Computed values

[rVV10] Ge2Te2SSe (Cm, no. 8): unit-cell volume = 381.0 Å³, number of atoms in the cell = 12
[DFT-HSE06] CaRuZn (Imma): unit-cell volume (12 atoms) = 218.6 Å³
[DFT-r2SCAN] Ba3Rh4Si16 (I4/mmm, no. 139): unit-cell volume = 855.1 Å³, number of formula units Z = 2
[DFT-r2SCAN] Ti2NbSb (P4/mmm, no. 123): unit-cell volume = 72.42 Å³, number of atoms in the cell = 4, volume per atom = 18.10 Å³
[DFT-PBE] Zn3CdS2Se2 (Fmm2, no. 42): unit-cell volume = 742.0 Å³, number of atoms in the cell = 32, volume per atom = 23.19 Å³
[DFT-PBEsol] HfZrMoIr (P4mm, no. 99): unit-cell volume (Z = 1) = 69.94 Å³
[PET-MAD-S 1.6 (machine-learned potential)] TiWMoC2 (R3m, no. 160): unit-cell volume (hexagonal axes) = 174.6 Å³, number of atoms in the cell = 15, volume per atom = 11.64 Å³
[DFT-r2SCAN] W4CoIr3 (Pmm2, no. 25): unit-cell volume = 115.9 Å³, number of atoms in the cell = 8